Computed values

With G0W0 from r2SCAN, before the exciton, we obtain for ordered Hf0.5Zr0.5NI0.5Br0.5 in P21/m, monoclinic a calculated G₀W₀ quasiparticle gap (excitonic effects neglected) of 3.22 eV.

Calculations on Zn3Li2P2H2 in P21, monoclinic with the learned potential PET-MAD, at its own relaxed structure and not DFT's yield a volume V after geometry optimisation with a machine-learned force field of 15.04 A^3/atom, a MLFF-predicted E_form after MLFF relaxation of -0.421 eV atom⁻¹ and a machine-learned force field energy above the hull of competing phases at MLFF-optimised geometries of 24 meV atom⁻¹.

Calculations on Nb2ZrC3 in I4/mmm, tetragonal with r²SCAN yield a density ρ of 7.34 g/cm^3, an E_coh per atom of 7.64 eV atom⁻¹ and a N(E_F) of 0.321 per eV per atom.

Calculations on non-crystalline 66SiO2·28GeO2·6CaO with r2SCAN+rVV10 (remark: a learned potential made the glass) yield a density ρ of 2.682 g/cm^3, a Young's modulus E of 62.008 GPa, a cation coordination number (mean) of 4.127, an average nearest-neighbor bond length of 1.722 Å and a formation energy E_f of -2.630 eV atom⁻¹.

With SOGGA11, we obtain for FeYC2 in Amm2, orthorhombic a formation energy per atom of -0.50 eV atom⁻¹.

With r2SCAN with spin–orbit coupling, we obtain for YAlGeO5 in C2/c a valence-band spin-splitting energy of 0.00 meV, a spin-splitting parameter α of the valence band of 0.00 eV Å, a conduction-band spin splitting Δ_c of 0.00 meV and a linear spin-splitting coefficient of the conduction band of 0.00 eV Å.

With r²SCAN, we obtain for the complex formed by a fluorine-on-oxygen substitution and an aluminum-on-zirconium substitution in ordered Hf0.5Zr0.5O2 in Pc, monoclinic (compositionally ordered alloy) an E_b ((Al_Zr-F_O)^{•} formed from Al_Zr^{×} + F_O^{•}, energy cost of separating the pair) of 0.19 eV, an E_b ((Al_Zr-F_O)^{×} formed from Al_Zr′ + F_O^{•}, energy cost of separating the pair) of 0.53 eV, an E_b ((Al_Zr-F_O)′ formed from Al_Zr′ + F_O^{×}, energy cost of separating the pair) of 0.41 eV and an E_b ((Al_Zr-F_O)′′ formed from Al_Zr′ + F_O′, energy cost of separating the pair) of 0.28 eV.

With HSE12, we obtain for Zn4CdMgSe2Te4 in C222, orthorhombic a volume per atom of 28.5 A^3/atom.